[r2SCAN] Th4NiC2N2 in I4/mmm, (0 0 1) slab, no spin: work function Φ = 2.05 eV
[r2SCAN with HSE06 band edges] Y2Mo3O12 in P-421m, substitutional F on the O site, site 8f at 0.04 0.81 0.1, in the growth that favours it most: ΔE_f(q = +1) with the Fermi energy at the VBM = -2.10 eV, ΔE_f(q = 0) with the Fermi energy at the VBM = 2.09 eV, ΔE_f(q = -1) with the Fermi energy at the VBM = 7.86 eV
[r2SCAN+U] CaTi2O4 in Cmcm, at 300 K: phononic part of the thermal conductivity for heat flow along the crystallographic a axis = 14 W/(m·K), lattice thermal conductivity κ_l in the b direction = 11 W/(m·K), κ_lat (c axis) = 11 W/(m·K)
[r2SCAN] Ba7Sn3O2 in Cmmm: average QTAIM atomic volume of Ba = 29.3 Å^3, average QTAIM atomic volume of Sn = 54.9 Å^3, average QTAIM atomic volume of O = 16.5 Å^3
[r2SCAN+rVV10 and r2SCAN] HfSn2F8 in C2/m: Fröhlich α (electrons) = 6.50, hole Fröhlich coupling constant = 6.60, average LO phonon energy = 46 meV
[r2SCAN] Co3Te2Se2 in C2/m: log-log slope of magnetic moment versus volume = 2.13, incompressibility K = 70.5 GPa
[r2SCAN with HSE06 band edges] Mg2InSbN4 in Pmn21, substitutional C on the N site, site 2a at 0 0.35 0.1: unpaired electron count at charge +3 = 0.00, unpaired electron count at charge +2 = 1, unpaired electron count at charge +1 = 0.00, unpaired electron count at charge 0 = 1, unpaired electron count at charge -1 = 0.00
[r2SCAN] SrBOF3 in P21/c: highest longitudinal-optic (LO) polar mode frequency = 1268 cm-1